DFT results

[DFT (PBEsol)] BeHg3STe3 (Pmm2, orthorhombic): formation energy = -0.2 eV atom⁻¹
[r2SCAN meta-GGA] Y2TiCu6 (P6/mmm, hexagonal): formation energy = -0.1 eV atom⁻¹
[r2SCAN meta-GGA] Sr5La2Sc2Ti4V2Sb2O17 (I4/mmm, tetragonal): formation energy = -3.1 eV atom⁻¹
[r2SCAN meta-GGA] Ga1.75Ag0.25O3 (C2/m, monoclinic), random substitutional alloy: formation energy = -1.8 eV atom⁻¹
[r2SCAN meta-GGA] Pd6AlSe2 (I4mm): formation energy = -0.4 eV atom⁻¹
[rev-vdW-DF2] Bi4SeS2Te3 (Pm, monoclinic): formation energy = -0.3 eV atom⁻¹
[r2SCAN meta-GGA] Cu3MgTe4 (P-43m, cubic): formation energy = -0.2 eV atom⁻¹
[r2SCAN meta-GGA] Sr2CaBiO6 (R-3, rhombohedral): formation energy = -2.2 eV atom⁻¹
[r2SCAN+rVV10] K2SrInAs2 (Pmc2_1, orthorhombic): formation energy = -0.8 eV atom⁻¹
[r2SCAN meta-GGA] Zr2NiOsBi2 (I-42d, tetragonal): formation energy = -0.4 eV atom⁻¹
[DFT-LDA] σ-nickel diphosphate (remark: not the ground state; doubtful: it includes the strain energy of another functional's geometry): formation energy = -1.8 eV atom⁻¹
[DFT-LDA] K5PtCuO2 (P4/mmm) (remark: doubtful: it includes the strain energy of another functional's geometry): formation energy = -0.6 eV atom⁻¹